Calculations on cubic gallium(III) arsenide with AFQMC yield a unit cell volume (Z = 4) of 180.5 Å³.